Sc2RuAl3 (space group R-3m) was studied in r²SCAN, where its Fermi-level density of states equals 0.64 per eV per atom.
Within r²SCAN, Sr3AlO4F (space group I4/mcm) is found to have an average Bader charge of Sr of 1.60 e, an average Bader charge of Al of 2.53 e, an average Bader charge of O of -1.62 e and an average Bader charge of F of -0.87 e.
Na3CuO2 (space group Ibam) was studied in r²SCAN, where its m_h* (∥ c) equals 0.66 m0, its effective hole mass parallel to a equals 3.0 m0 and its b-axis hole mass m_h,b equals 6.9 m0.
Ag3TaTe2Se2 (space group Cmm2) (at 300 K) was studied in r2SCAN+rVV10, where its cubic anharmonic force as a percentage of the harmonic force at classical thermal displacements equals 21, its percentage share of four-phonon interactions in the scattering of heat-conducting phonons equals 34 and its Wigner coherence term as a percentage of total κ_L equals 3.
MnZrO3 (space group R3c) was studied in r2SCAN+U, where its bulk-to-shear modulus ratio equals 2.35, its longitudinal wave velocity equals 7.23 km s⁻¹, its transverse elastic wave velocity v_t equals 3.77 km s⁻¹, its Debye-averaged speed of sound equals 4.22 km s⁻¹, its T_Debye equals 545 K and its κ_L,min equals 1.5 W/m·K.
Within r2SCAN+U, MnS3O9 (space group Cc) is found to have an E_above_hull of 35 meV atom⁻¹ and a calculated density of 2.57 g/cm3.
NbMn4Cd (space group F-43m) was studied in GGA-PBEsol, where its lowest zone-centre optic mode frequency (negative when imaginary) equals 126.2 cm-1.
Within r²SCAN, LaMnGa4 (space group Pmma) is found to have a ΔH_f of -0.42 eV atom⁻¹.
BiOSe (space group I4/mmm) was studied in HSE06 with spin–orbit coupling, where its thermopower S (undoped, a direction, 600 K) equals -265 μV/K, its thermopower S (undoped, a direction, 900 K) equals -201 μV/K, its thermoelectric power of the undoped crystal parallel to the c axis at 600 K equals -473 μV/K and its thermoelectric power of the undoped crystal parallel to the c axis at 900 K equals -377 μV/K.
MgZn4Te5 (space group I-4m2) was studied in PBEsol+U, where its electron band mass equals 0.12 m0.
An ultrathin sheet of In6Ga2TeSe7 (space group Cm) (2 layers) was studied in PBEsol+D3(BJ) (remark: doubtful), where its E_vac − E_VBM equals 5.22 eV.
MgCrF5 (space group P2_1/c) was studied in r2SCAN+U, where its minimum Cr–F interatomic distance equals 1.86 angstrom and its minimum Mg–F interatomic distance equals 1.92 angstrom.
ZnMnSiO5 (space group P-1) was studied in r2SCAN+U, where its E_above_hull equals 76 meV atom⁻¹ and its calculated density equals 4.60 g/cm3.
stannic sulfide (space group R-3m) was studied in r2SCAN+rVV10, where its Sn 5s electron count per atom (filled states) equals 1.2, its occupied Sn 5s band center relative to the valence band maximum equals -7.51 eV, its Sn 5p electron count per atom (filled states) equals 2.0, its S 3p electron count per atom (filled states) equals 4.5 and its occupied S 3p band center relative to the valence band maximum equals -1.92 eV.
Within r²SCAN, Cd5Ir6Al (space group Immm) is found to have a calculated density of 15.02 g/cm3, an average nearest-neighbor distance of 2.651 angstrom, an a of 4.452 angstrom, a lattice parameter b of 6.474 angstrom, a c-axis length of 13.37 angstrom and a d_avg (Cd site to first-shell neighbours) of 2.903 angstrom.
Li3Mn3Sn2 (space group Cmmm) was studied in r²SCAN, where its volume per atom equals 17.1 Å³/atom.